compound  space group  functional  result
L12 Fe$_{3}$Ge  -  r2SCAN  unit cell volume 49.16 Å³; number of atoms in the cell 4
CuBi$_{2}$  I4/mcm  SevenNet-l3i5 (machine-learned potential)  conventional cell volume (Z = 4) 293.8 Å³
Ni$_{7}$Cu$_{2}$  P-31m  r2SCAN  unit cell volume 96.27 Å³; number of atoms in the cell 9
CuHg$_{3}$O$_{4}$  P2$_{1}$/c  r2SCAN+U  volume of the conventional unit cell (16 atoms) 233.3 Å³
BaZn$_{2}$O$_{3}$  Cmc2$_{1}$  r2SCAN  unit-cell volume 360.2 Å³; number of formula units Z 4
SnSi$_{2}$  P3m1  PBE  unit cell volume 151.7 Å³; number of atoms in the cell 6
ScPtGa  P63/mmc  MACE-MPA-0 (machine-learned potential)  volume of the conventional unit cell 103.8 Å³; number of atoms in the cell 6
Mn$_{3}$Co$_{4}$Sn  I4/mmm  r2SCAN  unit-cell volume (16 atoms) 197.1 Å³